First-principles data

V$_{2}$Bi$_{4}$O$_{11}$ [Cm, #8] by r2SCAN → NLO coefficient d$_{powder}$ 7.84 pm/V, maximum SHG coefficient d for parallel pump and harmonic polarizations 10.1 pm/V, Miller coefficient 0.084 pm/V
CrMn$_{3}$O$_{6}$(11$\bar{2}$0) surface [R$\bar{3}$, #148], O-terminated, with Mn beneath, from the bulk band edges by r2SCAN+U → E$_{vac}$ − E$_{CBM}$ 4.15 eV
ULaKS$_{4}$ [Imma, #74] by r2SCAN+rVV10 → V/N 31.4 Å^3/atom
C$_{20}$H$_{22}$Ag$_{2}$F$_{12}$O$_{4}$S$_{4}$ [P$\bar{1}$, #2] by r2SCAN+rVV10 → E_above_hull 264 meV/atom, atomisation energy per atom 4.45 eV atom⁻¹, calculated density 2.16 g/cm³
monoclinic Al$_{2}$Y$_{4}$O$_{9}$, N$_{O}$ defect, 4e (0.11, 0.74, 0.54) by r2SCAN with HSE06 band edges → charge-state transition level (+3/+2) referenced to the VBM 0.87 eV, charge-state transition level (+3/+2) under the CBM 5.25 eV, charge-state transition level (+2/+1) referenced to the VBM 1.93 eV, charge-state transition level (+2/+1) under the CBM 4.20 eV, charge-state transition level (+1/0) referenced to the VBM 2.03 eV, charge-state transition level (+1/0) under the CBM 4.10 eV
Ni9AlSi2 [P4/mmm] by r2SCAN+SOC → spin magnetization 0.13 T
K2NaLiTe2 [Ibam] by r2SCAN+rVV10 → principal component of the electric field gradient at the tellurium site 3.28 ×10²¹ V/m², Te quadrupolar asymmetry parameter η$_{Q}$ 0.24
Sn$_{4}$AuPd$_{3}$Y$_{2}$ [P$\bar{4}$m2, #115] by r2SCAN → plasma frequency 5.12 eV, root-mean-square Fermi velocity 7.58 ×10⁵ m/s, figure of merit ρ$_{0λ}$ 14.6 ×10⁻¹⁶ Ω m², lowest plasma frequency ω$_{p}$ 4.85 eV, maximum plasma frequency 5.25 eV, ρλ along the most favorable axis 13.7 ×10⁻¹⁶ Ω m²
TeO$_{2}$ [Fdd2, #43], Sn$_{Te}$ defect, at the allowed chemical potentials that minimize its formation energy by r2SCAN with HSE06 band edges (remark: further charges may be stable) → formation energy with the Fermi level at midgap 2.48 eV
Pd8Ge2Bi [C2/m] by r2SCAN → bulk modulus B$_{0}$ 136 GPa
SnCa$_{3}$Se$_{4}$ [P4/mmm, #123] by evGW0 from r2SCAN → lowest direct quasiparticle bandgap at the evGW₀ level 0.97 eV
Sr$_{2}$PtO$_{8}$H$_{8}$(010) surface [P2$_{1}$/c, #14], H-terminated, with O beneath, from the bulk band edges by r2SCAN → E$_{vac}$ − E$_{CBM}$ 1.88 eV
MgPdPtAu [Pmmm] by r2SCAN → absorptive part of the interband relative permittivity at 0.5 eV 31, absorptive part of the interband relative permittivity at 0.75 eV 24, absorptive part of the interband relative permittivity at 1 eV 18, absorptive part of the interband relative permittivity at 1.25 eV 20, absorptive part of the interband relative permittivity at 1.5 eV 22, absorptive part of the interband relative permittivity at 2 eV 24
ordered LaIn$_{0.25}$Ga$_{0.75}$ [R$\bar{3}$m, #166] by r2SCAN → principal component of the electric field gradient at the indium site -0.74 ×10²¹ V/m², In quadrupolar asymmetry parameter η$_{Q}$ 0.00, magnitude of e²qQ/h at the In site 13.8 MHz, position of the highest-frequency peak in the indium NQR spectrum 2.29 MHz
RhMg$_{2}$Sc(101) surface [I4/mmm, #139], terminated by half a plane of Mg, with Sc beneath by r2SCAN → Mg surface-atom displacement along the outward normal, referenced to the slab center -0.02 Å
SnNiTeO$_{6}$ [P$\bar{3}$1c, #163] by r2SCAN+U shifted to the HSE06 gap → lowest photon energy with direct absorption coefficient α$_{dir}$ ≥ 1 μm⁻¹ 3.95 eV, calculated absorption threshold measured from the band-gap energy 0.47 eV, lowest photon energy with direct absorption coefficient α$_{dir}$ ≥ 10 μm⁻¹ 5.29 eV, linear absorption coefficient (direct transitions, 589 nm) 0.00 per μm, theoretical maximum power conversion efficiency of a 0.5 μm thick solar cell from direct absorption 0.1 %
Pt$_{3}$Pd$_{4}$Zr$_{2}$ [C2/m, #12] by r2SCAN → elastic stiffness constant C$_{11}$ 277 GPa, elastic stiffness constant C$_{12}$ 162 GPa, elastic stiffness constant C$_{13}$ 146 GPa, elastic stiffness constant C$_{22}$ 266 GPa, elastic stiffness constant C$_{23}$ 174 GPa, elastic stiffness constant C$_{33}$ 301 GPa
Hf3Ga2Al2 [Immm] by r2SCAN → colour parameter L* 76, a* value -1, CIE b* 1, C* value in CIELAB color space 2
CaNi4P2 [P42/mnm] by r2SCAN → calculated density 6.28 g/cm³, E$_{hull}$ (compound itself excluded from the hull) 17 meV/atom, atomisation energy per atom 4.64 eV atom⁻¹, N(E$_{F}$) 0.63 per eV per atom
Hf2Au [I4/mmm] by r2SCAN → bulk modulus B$_{0}$ 144 GPa
TbBS$_{3}$ [Pna2$_{1}$, #33] by r2SCAN (remark: signs depend on the cell's orientation) → electro-optical coefficient r42 -3.18 pm/V, electro-optical coefficient r23 -2.89 pm/V, electro-optical coefficient r33 1.76 pm/V, electro-optical coefficient r13 0.19 pm/V, electro-optical coefficient r51 0.03 pm/V
Hf4NbC5 [I4/m] by r2SCAN → V/N 12.2 Å^3/atom
CaMg3O4 [Pm-3m] by HSE06 → calculated min. direct gap 5.29 eV
HgSnPb$_{2}$Te$_{4}$ [Cmmm, #65] by r2SCAN → density of states within about 0.2 eV of the Fermi energy 0.259 states/eV per atom